* LaWN3 [R3m]: r2SCAN+D4 unit cell volume (hexagonal axes) 193.8 Å³, number of atoms in the cell 15
* Ti6Ni3AgAl2 [I4mm]: EAM (force field) conventional cell volume 382.2 Å³, number of formula units Z 2
* CaMgS2 [Cmcm, orthorhombic]: PET-MAD-S 1.6 (machine-learned potential) unit-cell volume (Z = 4) 357.6 Å³, volume per atom 22.35 Å³
* CaFe2Ni3 [P6/mmm, hexagonal]: r2SCAN volume of the unit cell 85.20 Å³, number of atoms in the cell 6
* LiCuHgSnS4 [I-4, tetragonal]: PBE0 unit cell volume (16 atoms) 353.8 Å³
* Cd3Pb5Sn2Se4Te6 [C2, monoclinic]: PBEsol conventional cell volume (Z = 2) 1165 Å³
* BiCd2Br2 [P21/c]: r2SCAN+D4 unit cell volume (Z = 4) 668.4 Å³
* ZrNb3Si2C6 [P3m1]: PET-OMAD-S (machine-learned potential) unit cell volume (Z = 1) 157.5 Å³
* CoNiB [Fmmm, orthorhombic]: PET-OMat-S (machine-learned potential) volume of the unit cell (Z = 8) 207.5 Å³
* Y2V2O7 [Fd-3m]: r2SCAN unit cell volume 998.8 Å³, number of formula units Z 8
* MgHfZr [P4/nmm, tetragonal]: r2SCAN unit cell volume (6 atoms) 135.6 Å³, volume per atom 22.60 Å³
* CoNi2Ga2Ge [P212121, orthorhombic]: r2SCAN cell volume (24 atoms) 292.3 Å³
* NbW2AlC2 [P63/mmc]: TM unit-cell volume (12 atoms) 150.4 Å³, volume per atom 12.54 Å³
* mercury(II) tungstate [C2/c, monoclinic]: r2SCAN cell volume (24 atoms) 328.3 Å³
* NiZnSi [Imma, orthorhombic]: PET-OMat-S (machine-learned potential) cell volume V 171.3 Å³, number of atoms in the cell 12
* TlLuO2 [R-3m]: r2SCAN volume of the unit cell (hexagonal axes) 193.4 Å³, number of formula units Z 3
* Co5Ni7 [Cmmm, orthorhombic]: r2SCAN unit cell volume (Z = 2) 253.7 Å³, volume per atom 10.57 Å³
* cubic SrSnO3 [Pm-3m]: LDA unit cell volume 64.48 Å³, number of atoms in the cell 5
* Mg2Sc2Te5 [P-3m1]: r2SCAN+rVV10 unit cell volume 293.9 Å³, number of atoms in the cell 9
* TbNiGa [P-62m, hexagonal]: PBE conventional cell volume 163.1 Å³, number of atoms in the cell 9
* Rb2NaInCl4 [P2/m, monoclinic]: PET-MAD-S 1.6 (machine-learned potential) conventional cell volume (8 atoms) 251.9 Å³
* HfWO4 [Cmmm, orthorhombic]: PET-OMAD-S (machine-learned potential) conventional cell volume (12 atoms) 141.8 Å³
* Gd3O3N [Cmcm, orthorhombic]: r2SCAN cell volume V (28 atoms) 413.6 Å³
* Ni4Ag5Cu [P4/mmm, tetragonal]: EAM (force field) volume of the unit cell (Z = 1) 146.2 Å³, volume per atom 14.62 Å³